[r2SCAN] NaCrH3 [Pnma]: unit-cell volume = 198.8 Å³, number of atoms in the cell = 20